Within r²SCAN+rVV10, NbSe2 (0001) on a CdZnTe2 (112) [zincblende (110)] substrate (remark: this method failed a lab check: work of separation) is found to have a work of separation per unit area of 0.23 J m-2.

Within r²SCAN+rVV10, CuInO2 (11-20) on a Bi2MgO6 (110) substrate is found to have a work of separation per unit area of 2.11 J m-2, a shortest interatomic distance across the interface of 1.83 angstrom and an interface dipole (ID) of -2.67 eV.

Within r²SCAN+rVV10, Ba4Sb2O (001) on a Ba2OTe (001) substrate is found to have a work of separation per unit area of 0.684 J m-2, a shortest interatomic distance across the interface of 3.54 angstrom and an interface dipole (ID) of -0.217 eV.

Within r²SCAN+rVV10, Cd (10-11) on a CaO (100) substrate (remark: this method failed a lab check: work of separation) is found to have a work of separation per unit area of 0.736 J m-2.